crystal & symmetry & theory & bulk modulus B [GPa] \\
\hline
Co-Cu compound CoCu$_{8}$ & I4/mmm, tetragonal & EAM (force field) & 134 \\
CuMg5O6 & C2/m & DFT (r2SCAN) & 166 \\